Computed values

Mg₂ScCu in F4̄3m, no. 216 by MACE-MPA-0 (machine-learned potential) => cell volume per atom 19.0 Å³ per atom
EuZn₂Sn₂ in P2₁/m, no. 11 by DFT-r2SCAN => Eu 5d partial density of states at the Fermi level per eV per Eu atom 0.16, Eu 4f partial density of states at the Fermi level per eV per Eu atom 0.18, Zn 3d partial density of states at the Fermi level per eV per Zn atom 0.005, Sn 5s partial density of states at the Fermi level per eV per Sn atom 0.031, Sn 5p partial density of states at the Fermi level per eV per Sn atom 0.21
AgHfVO₅ in C2/c, no. 15, negative charge carriers (e⁻) by HSE06 + spin-orbit coupling => maximum S²σ/τ at 300 K 10 ×10¹⁰ W/(m K² s), maximum S²σ/τ at 600 K 19 ×10¹⁰ W/(m K² s), maximum S²σ/τ at 900 K 21 ×10¹⁰ W/(m K² s)
Heusler GdAu₂In(110) surface, 4.9 Å thick film by PBEsol+SOC => γ_surf 1.03 J/m²